Computed values

Task: estimate the r2SCAN result for Ho3N2Se (P63/mmc).
Answer: volume of the unit cell (Z = 2) 203.2 Å³ and volume per atom 16.93 Å³

Task: estimate the vdW-DF2 result for Ga3BNAs3 (Amm2).
Answer: volume of the unit cell (Z = 2) 310.1 Å³ and volume per atom 19.38 Å³

Task: estimate the r2SCAN result for Ta2FeCu (P4/mmm).
Answer: volume of the unit cell (Z = 1) 58.51 Å³ and volume per atom 14.63 Å³

Q: What does r²SCAN+rVV10 give for tetragonal trithallium lead pentabromide?
A: The volume of the unit cell (Z = 4) is 1158 Å³ and the volume per atom is 32.17 Å³.

Q: What does r²SCAN+rVV10 give for cubic Ti3SnB (Pm-3m)?
A: The volume of the unit cell (Z = 1) is 79.10 Å³ and the volume per atom is 15.82 Å³.

Task: estimate the PBEsol result for tetragonal TaW4Cr4 (I4/mmm).
Answer: volume of the unit cell 251.7 Å³ and number of formula units Z 2

Q: What does r²SCAN+rVV10 give for triclinic SmB6O8[B(OH)3](OH)5 (P-1)?
A: The volume of the unit cell is 570.2 Å³ and the number of formula units Z is 2.

Task: estimate the PBEsol result for monoclinic ordered PbS0.25Se0.75 (C2/m).
Answer: volume of the unit cell 443.4 Å³ and number of atoms in the cell 16

Q: What does PET-MAD-S 1.6+D3(BJ) (machine-learned potential) give for orthorhombic Cs3NbO4 (Imm2)?
A: The volume of the unit cell is 403.6 Å³ and the number of atoms in the cell is 16.

Task: estimate the r2SCAN result for TbZnAl (P63/mmc).
Answer: volume of the unit cell 124.4 Å³ and number of atoms in the cell 6

Task: estimate the LDA result for tetragonal lead(IV) fluoride (PbF4) (I4/mmm).
Answer: volume of the unit cell 132.0 Å³, number of atoms in the cell 10 and volume per atom 13.20 Å³

Task: estimate the HSE06 result for rhombohedral Cd5S3SeTe (R3m).
Answer: volume of the unit cell (hexagonal axes) 839.4 Å³ and number of formula units Z 3